Ta$_{5}$HfN$_{6}$ (C2/m) was studied in SevenNet-0 (machine-learned potential), where its cell volume V equals 264.4 Å³, its number of formula units Z equals 2 and its volume per atom equals 11.02 Å³.